Computed values

Crystal; Symmetry; Theory; Volume of the conventional unit cell [Å³]; Number of formula units Z
Co8Ga; I4/mmm, No. 139; r2SCAN meta-GGA; 200.1; 2